First-principles data

V4NiGaC2 (P-6m2) by DFT-r2SCAN -> energy above the ground-state hull 64 meV per atom, E_coh per atom 5.65 eV per atom, Fermi-level density of states 0.55 per eV per atom, unenhanced Sommerfeld coefficient γ 10.40 mJ/(mol K²), calculated density 6.57 g/cm^3
CaIn4Y3 (R-3m, #166) by DFT-r2SCAN -> energy above the ground-state hull 19 meV per atom, E_coh per atom 3.60 eV per atom, Fermi-level density of states 0.50 per eV per atom, unenhanced Sommerfeld coefficient γ 9.36 mJ/(mol K²), calculated density 5.93 g/cm^3
Bi12Ir4Sr (Im-3, #204) by r2SCAN+rVV10 -> energy above the ground-state hull 7 meV per atom, E_coh per atom 3.87 eV per atom, Fermi-level density of states 0.31 per eV per atom, unenhanced Sommerfeld coefficient γ 12.6 mJ/(mol K²), calculated density 11.98 g/cm^3, formation energy with SOC -0.100 eV per atom
La2Zn3 (Fdd2, #43) by DFT-r2SCAN -> energy above the ground-state hull 67 meV per atom, E_coh per atom 2.76 eV per atom, Fermi-level density of states 0.98 per eV per atom, unenhanced Sommerfeld coefficient γ 11.60 mJ/(mol K²), calculated density 6.62 g/cm^3
CsCl-type AuHo by DFT-r2SCAN (remark: 4f levels left out) -> energy above the ground-state hull 36 meV per atom, Fermi-level density of states 0.46 per eV per atom, unenhanced Sommerfeld coefficient γ 2.18 mJ/(mol K²), calculated density 13.4 g/cm^3, formation energy with SOC -0.963 eV per atom
AlGe3Pt4Sr2 (P-4m2, #115) by DFT-r2SCAN -> energy above the ground-state hull 42 meV per atom, E_coh per atom 5.06 eV per atom, Fermi-level density of states 0.49 per eV per atom, unenhanced Sommerfeld coefficient γ 11.5 mJ/(mol K²), calculated density 10.18 g/cm^3, formation energy with SOC -0.887 eV per atom
Sc4FePt (C2/c) by DFT-r2SCAN -> energy above the ground-state hull 107 meV per atom, E_coh per atom 4.87 eV per atom, Fermi-level density of states 0.68 per eV per atom, unenhanced Sommerfeld coefficient γ 9.60 mJ/(mol K²), calculated density 5.88 g/cm^3, formation energy with SOC -0.456 eV per atom
Fe6Ga6Zr (Immm, #71) by DFT-r2SCAN -> energy above the ground-state hull 0.0 meV per atom, E_coh per atom 4.17 eV per atom, Fermi-level density of states 0.37 per eV per atom, unenhanced Sommerfeld coefficient γ 11.3 mJ/(mol K²), calculated density 7.75 g/cm^3